According to r²SCAN with spin–orbit coupling, Rb2SnAs2 (Ibam) (remark: The undoped crystal's own electrons and holes change the coefficient by 10 μV/K or more up to 10¹⁸ per cm³ at 900 K, and the second set's often at heavier doping and lower temperature too. Those values hang on the gap, and on giving electrons and holes the same relaxation time. r2SCAN usually makes a gap too narrow) has an undoped Seebeck coefficient α at 600 K (scattering rate ∝ DOS) of -957 uV/K and an undoped Seebeck coefficient α at 900 K (scattering rate ∝ DOS) of -596 uV/K.